Calculated properties

With r2SCAN+rVV10, we obtain for cubic Na2MoO4 an energy of cohesion of 5.07 eV atom⁻¹.